{"compound": "GaAlNSb", "space_group": "P3m1", "method": "PET-OMAD-S (machine-learned potential)", "volume of the unit cell [Å³]": 70.18, "number of formula units Z": 1}
{"compound": "BiGaS2Te", "space_group": "Imm2", "method": "PET-MAD-S 1.6 (machine-learned potential)", "conventional cell volume [Å³]": 671.7, "number of atoms in the cell": 20}
{"compound": "W2CoB2", "space_group": "Immm", "method": "PBE", "unit cell volume (Z = 2) [Å³]": 102.9}
{"compound": "chalcostibite CuSbS2", "space_group": "Pnma", "method": "PBE", "volume of the conventional unit cell (16 atoms) [Å³]": 340.7}
{"compound": "CePd2Ga2", "space_group": "P4/nmm", "method": "PBEsol", "unit cell volume [Å³]": 183.9, "number of formula units Z": 2}
{"compound": "Li2TlPb", "space_group": "Fm-3m", "method": "r2SCAN", "cell volume [Å³]": 342.3, "number of atoms in the cell": 16, "volume per atom [Å³]": 21.40}
{"compound": "MoBiF6", "space_group": "R-3", "method": "r2SCAN", "unit cell volume (hexagonal axes) [Å³]": 382.0, "number of formula units Z": 3}
{"compound": "AgAl", "space_group": "P213", "method": "r2SCAN", "unit cell volume (8 atoms) [Å³]": 132.8}